First-principles data

Task: estimate the PBEsol+DMFT result for FeB-type MnB (Pnma) (+1.5% uniaxial strain along [010]).
Answer: electronic heat capacity coefficient γ 24.62 mJ/(mol K²)
Experimentally, unstrained MnB (Pnma) has a Sommerfeld coefficient of 5.48 mJ/(mol K²).

Q: What does PBEsol+DMFT give for Fe4S2TeSe (P4mm)?
A: The electronic heat capacity coefficient γ is 16.224 mJ/(mol K²).

Q: What does PBEsol+DMFT give for TaNb2CN2 (Amm2)?
A: The electronic heat capacity coefficient γ is 7.374 mJ/(mol K²).

Q: What does PBEsol+DMFT give for AgNi3Cu2 (P-3m1)?
A: The electronic heat capacity coefficient γ is 37.284 mJ/(mol K²).

Q: What does PBEsol+DMFT give for Fe3Mo (Pm-3n) (at the lattice parameters of CrFe3)?
A: The electronic heat capacity coefficient γ is 42.04 mJ/(mol K²).

Task: estimate the PBEsol+DMFT result for VHf3NbC5(010) surface (Imm2) (4.5 Å slab).
Answer: electronic heat capacity coefficient γ 13.94 mJ/(mol K²)

Task: estimate the PBEsol+DMFT result for Ti4V2CN (P-3m1).
Answer: electronic heat capacity coefficient γ 35.936 mJ/(mol K²)

Q: What does PBEsol+DMFT give for FeP (Cmcm)?
A: The electronic heat capacity coefficient γ is 3.552 mJ/(mol K²).

Task: estimate the PBEsol+DMFT result for MoMnIr2 (P4/mmm).
Answer: electronic heat capacity coefficient γ 19.104 mJ/(mol K²)

Task: estimate the PBEsol+DMFT result for Ti6PtSn2 (P-62m).
Answer: electronic heat capacity coefficient γ 23.760 mJ/(mol K²)

Task: estimate the PBEsol+DMFT result for VNbWP3 (R3).
Answer: electronic heat capacity coefficient γ 8.190 mJ/(mol K²)

Task: estimate the PBEsol+DMFT result for MnMoP2(11-20) surface (P6_3/mmc) (8.0 Å slab).
Answer: electronic heat capacity coefficient γ 22.136 mJ/(mol K²)

Task: estimate the PBEsol+DMFT result for BaPd2SnSb (P2_1/m).
Answer: electronic heat capacity coefficient γ 6.090 mJ/(mol K²)

Q: What does PBEsol+DMFT give for PdV2S2Se4 (C2/m)?
A: The electronic heat capacity coefficient γ is 7.137 mJ/(mol K²).

Task: estimate the PBEsol+DMFT result for the (0001) surface of Mg6RhAg2 (P-3m1) (8.7 Å film).
Answer: electronic heat capacity coefficient γ 7.092 mJ/(mol K²)

Task: estimate the PBEsol+DMFT result for Y3CoC4 (C2/m).
Answer: electronic heat capacity coefficient γ 4.936 mJ/(mol K²)

Task: estimate the PBEsol+DMFT result for Ni2AgAl3(110) surface (P4/mmm) (4.1 Å slab).
Answer: electronic heat capacity coefficient γ 8.166 mJ/(mol K²)

Task: estimate the PBEsol+DMFT result for V2Mn (I4/mmm) (-1% biaxial strain in the (110) plane).
Answer: electronic heat capacity coefficient γ 4.047 mJ/(mol K²)

Q: What does PBEsol+DMFT give for FeTi2Te4 (C2/m)?
A: The electronic heat capacity coefficient γ is 30.198 mJ/(mol K²).

Task: estimate the PBEsol+DMFT result for HfVN2 (P-6).
Answer: electronic heat capacity coefficient γ 9.124 mJ/(mol K²)

Q: What does PBEsol+DMFT give for ZrWCoSi2 (I-4m2)?
A: The electronic heat capacity coefficient γ is 21.600 mJ/(mol K²).

Task: estimate the PBEsol+DMFT result for Ni3Cu (Pmmn).
Answer: electronic heat capacity coefficient γ 65.00 mJ/(mol K²)

Task: estimate the PBEsol+DMFT result for Ti3Au5 (P4/mmm).
Answer: electronic heat capacity coefficient γ 26.024 mJ/(mol K²)

Task: estimate the PBEsol+DMFT result for Ta2Mn3Si (R-3m).
Answer: electronic heat capacity coefficient γ 51.564 mJ/(mol K²)

Q: What does PBEsol+DMFT give for CuNiPt6 (I4/mmm)?
A: The electronic heat capacity coefficient γ is 39.192 mJ/(mol K²).

Q: What does PBEsol+DMFT give for NiSn (P6_3/mmc)?
A: The electronic heat capacity coefficient γ is 3.108 mJ/(mol K²).

Q: What does PBEsol+DMFT give for Pd5Sn (C2/m)?
A: The electronic heat capacity coefficient γ is 5.520 mJ/(mol K²).

Q: What does PBEsol+DMFT give for ZrVNi2Ge4 (P4mm) (at the lattice parameters of ZrTiNi2Ge4)?
A: The electronic heat capacity coefficient γ is 27.648 mJ/(mol K²).

Q: What does PBEsol+DMFT give for BaNiGe3 (I4mm)?
A: The electronic heat capacity coefficient γ is 4.530 mJ/(mol K²).

Q: What does PBEsol+DMFT give for Mg2Fe3Ga (R-3m)?
A: The electronic heat capacity coefficient γ is 133.20 mJ/(mol K²).

Q: What does PBEsol+DMFT give for W2Nb (Cmcm) (biaxial ε_∥ = -2.4%, (100) plane)?
A: The electronic heat capacity coefficient γ is 3.138 mJ/(mol K²).

Task: estimate the PBEsol+DMFT result for Sc4HfTiIn6 (I4/mmm) (+2.25% biaxial strain in the (001) plane, other dimensions held).
Answer: electronic heat capacity coefficient γ 36.49 mJ/(mol K²)